Computed values

L12 TiCo3 / LDA / net spin moment 0.00 Bohr magnetons per atom
Na2CuAs [Cmcm] / r2SCAN / formation energy -0.47 eV atom⁻¹
Ti-Pt compound Ti3Pt [Pm-3n, no. 223] / r2SCAN / NN Ti–Ti separation 2.52 Å / nearest-neighbour bond length d(Ti–Pt) 2.81 Å
zinc gallium tin antimonide Zn5Ga16Sn3Sb24 [P2, no. 3] / r2SCAN / crystallographic density D_x 5.56 g/cc / energy relative to competing phases 9 meV/atom / E_coh per atom 2.76 eV atom⁻¹ / density of states at the Fermi energy 0.17 per eV per atom
ScIn2AlO6 [R3] / r2SCAN / averaged LO-phonon energy E_LO 79 meV
CuMgZnAlS4 [I-4, no. 82] / LDA (VWN) (remark: doubtful: it includes the strain energy of another functional's geometry) / energy relative to the composition-weighted average of CuZn2AlS4 and CuMg2AlS4 in their I-42m forms 1.490 meV/atom
lead chromium fluoride PbCrF5 [C2/c, no. 15] / r²SCAN+U / magnitude of the spin contribution to the chromium magnetic moment in the presence of SOC 2.38 Bohr magnetons
V-Fe-Cu compound VFe5Cu2 [I4/mmm, no. 139] / r2SCAN (remark: doubtful) / net spin moment 1.44 Bohr magnetons per atom